Crystal	Symmetry	Case	Functional	Remark	Result
tetragonal intermetallic Ni₅GaBi	#123	neutral Ni_Ga, supercell of 28 atoms	r²SCAN	-	density of states within about 0.4 eV of the Fermi level 0.782 states/eV per atom; spin polarisation near the Fermi level -33.08 %; largest spin moment on one atom 0.868 μB
rhombohedral intermetallic NiAgAl₃	#160	neutral V_Ni, supercell of 35 atoms	r2SCAN+rVV10	-	density of states within about 0.4 eV of the Fermi level 0.468 states/eV per atom
orthorhombic intermetallic Sr₅Cu₃	#69	Mn_Cu (8-fold site), 1-in-12 replacement	r2SCAN+rVV10	-	density of states within about 0.4 eV of the Fermi level 0.696 states/eV per atom; spin polarisation near the Fermi level -4.30 %; net spin moment of the cell 4.368 μB; largest spin moment on one atom 4.914 μB
tetragonal intermetallic Pt₃Ni₄Al₇	#123	Ga_Al (site 4 of 4), 14.3% Ga-doped	AM05	-	density of states within about 0.4 eV of the Fermi level 0.418 states/eV per atom
tetragonal Mo₄CrSi₃ (molybdenum chromium silicide)	#140	under biaxial strain of -1% in the (100) plane	GGA-PBEsol	-	density of states within about 0.4 eV of the Fermi level 0.682 states/eV per atom; energy relative to the unstrained cell 4.019 meV/atom; mean in-plane stress, positive in tension -4.773 GPa
triclinic Mo1 Se1 Te3 Ti1	#2	neutral Cuᵢ, supercell of 24 atoms	BEEF-vdW	doubtful: the average over energy may be far from the value at the Fermi level itself, and can even change the other way	density of states within about 0.4 eV of the Fermi level 0.557 states/eV per atom
tetragonal ZrMnGe₂ (zirconium manganese germanide)	#129	-	LDA	-	density of states within about 0.4 eV of the Fermi level 0.518 states/eV per atom; spin polarisation near the Fermi level 1.37 %
Ti6C2O	P42/mnm	B substituting for C, 12.5% B	OFR2	-	density of states within about 0.4 eV of the Fermi level 0.575 states/eV per atom
tetragonal intermetallic MnCrPt₆	#123	-	HSE	-	density of states within about 0.4 eV of the Fermi level 0.578 states/eV per atom; spin polarisation near the Fermi level 25.91 %; largest spin moment on one atom 4.319 μB
Co2Fe5Ni5	C2/m	-	HSE	-	density of states within about 0.4 eV of the Fermi level 0.310 states/eV per atom; spin polarisation near the Fermi level -30.16 %; largest spin moment on one atom 3.327 μB
cubic Ga4 N3 P1	#221	-	GGA-PBEsol	-	density of states within about 0.4 eV of the Fermi level 0.304 states/eV per atom; highest zone-centre vibration of the computed cell 489.3 cm⁻¹
trigonal ordered Sr₀.₅Ca₀.₅CuP	#164	-	LDA	-	density of states within about 0.4 eV of the Fermi level 0.172 states/eV per atom
rhombohedral intermetallic BaLa₂Co	#160	-	LDA	-	density of states within about 0.4 eV of the Fermi level 1.079 states/eV per atom
tetragonal intermetallic PtNi₂Ga	#119	-	vdW-DF	-	density of states within about 0.4 eV of the Fermi level 1.173 states/eV per atom
monoclinic ordered VSe₁.₂₅S₀.₇₅	#8	-	PBEsol+SOC	-	density of states within about 0.4 eV of the Fermi level 0.620 states/eV per atom; largest spin moment on one atom 0.909 μB; largest orbital moment on one atom, in size 0.010 μB
Mo3Cr	Pm-3n	Co substituting for Cr, 1 in 8	GGA-PBEsol	-	density of states within about 0.4 eV of the Fermi level 0.817 states/eV per atom
orthorhombic intermetallic Sc₆Ru₅Fe	#71	neutral Sc_Ru (site 2 of 3), supercell of 24 atoms	GGA-PBEsol	-	density of states within about 0.4 eV of the Fermi level 0.900 states/eV per atom; spin polarisation near the Fermi level -12.37 %; net spin moment of the cell 0.555 μB; largest spin moment on one atom 0.415 μB
rhombohedral Sc₃Ti₅N₈ (scandium titanium nitride)	#166	neutral V_N (next to 3 Sc and 3 Ti), supercell of 32 atoms	HISS	-	density of states within about 0.4 eV of the Fermi level 0.272 states/eV per atom
monoclinic Cu2 Ge1 S1 Se2	#8	-	HSE	-	density of states within about 0.4 eV of the Fermi level 0.081 states/eV per atom
LaCePt8	P4/mmm	1 + 1 superlattice	r²SCAN	-	density of states within about 0.4 eV of the Fermi level 1.317 states/eV per atom
hexagonal intermetallic AuCu₂Sn₃	#194	Sb_Sn (next to 3 Au and 3 Cu), 1-in-18 replacement	BEEF-vdW	-	density of states within about 0.4 eV of the Fermi level 0.370 states/eV per atom
monoclinic intermetallic La₄CoRh₅Sn₄	#6	-	r²SCAN	doubtful: the average over energy may be far from the value at the Fermi level itself, and can even change the other way	density of states within about 0.4 eV of the Fermi level 0.627 states/eV per atom
CoPt2	Immm	spins 90° spiral	AM05	-	density of states within about 0.4 eV of the Fermi level 1.431 states/eV per atom; largest spin moment on one atom 1.909 μB
TaW3Mo4Ru4Pt4	Immm	-3% biaxial strain in the (001) plane	HSE	-	density of states within about 0.4 eV of the Fermi level 0.483 states/eV per atom; energy relative to the unstrained cell 50.74 meV/atom; mean in-plane stress, positive in tension -18.65 GPa